Calculated properties

crystal, symmetry, method, piezoelectric coefficient e_33 along the direction of its maximum [C m⁻²], maximum longitudinal piezoelectric strain coefficient [pC/N], maximum longitudinal piezoelectric voltage coefficient [mV m/N], largest shear component of the piezoelectric tensor d_ij [pC/N], hydrostatic piezoelectric coefficient d_h [pC/N], maximum thickness-extensional electromechanical coupling k_t² [%]
CaLiO4P, P6_3, r2SCAN meta-GGA, 0.24, 1.4, 17.4, 3.7, 5.1, 0.4